DFT-PBEsol predicts that trigonal HfCrCN in P3m1, #156 has a unit cell volume of 39.85 Å³, a number of atoms in the cell of 4 and a volume per atom of 9.963 Å³. DFT-PBEsol gives orthorhombic Mo3C in Immm, #71 a unit cell volume of 104.5 Å³ and a number of formula units Z of 2. DFT-PBE predicts that orthorhombic La4BiSb in Cmcm, #63 has a unit cell volume of 808.6 Å³ and a number of atoms in the cell of 24. DFT (LDA) predicts that tetragonal ReMoO6 in P4/mmm, #123 has a unit cell volume of 104.8 Å³ and a number of atoms in the cell of 8.